Ag3 Br2 F6 Pu1 in C2/m, #12 / r²SCAN / net magnetic moment per formula unit: 0.00 μB